With r2SCAN+SOC, we obtain for AsSe2 (space group C2) a spin splitting ΔE_VB of 4 meV, a conduction-band spin splitting Δ_c of 16 meV and a conduction-band spin-splitting coefficient α of 0.25 eV Å. With r2SCAN+SOC, we obtain for AgGeCl3 (space group R3c) a spin splitting ΔE_VB of 0.00 meV and a conduction-band spin splitting Δ_c of 17 meV. With r2SCAN+SOC, we obtain for C6H15ClN4O2 (space group P1) a spin splitting ΔE_VB of 14 meV and a conduction-band spin splitting Δ_c of 0.00 meV. Calculations on C12H20Cl2N2OPt (space group P-1) with r2SCAN+SOC yield a spin splitting ΔE_VB of 0.00 meV, a valence-band spin-splitting constant of 0.00 eV Å, a conduction-band spin splitting Δ_c of 0.00 meV and a conduction-band spin-splitting coefficient α of 0.00 eV Å.